Formula & Space group & Functional & Correction by diffusion Monte Carlo to the cohesive energy [eV per atom] \\
\hline
Ca4AsBr5 & Cmmm & diffusion Monte Carlo on cohesion (with LDA's fixed nodes, against r²SCAN) & -0.06 \\
monoclinic KP$_3$I$_4$ & P2$_1$/c, monoclinic & diffusion Monte Carlo on cohesion (with LDA's fixed nodes, against r²SCAN+rVV10) & -0.13 \\
orthorhombic RbCaI$_3$ & Pnma, orthorhombic & diffusion Monte Carlo on cohesion (with LDA's fixed nodes, against r²SCAN) & 0.01 \\